Calculated properties

crystal & functional & VBO (CaSe relative to PbS) [eV] & CBO (CaSe relative to PbS) [eV] \\
\hline
Fm-3m CaSe(100) on Fm-3m PbS(100) & r2SCAN+rVV10 with HSE06 band edges & -0.950 & 1.45 \\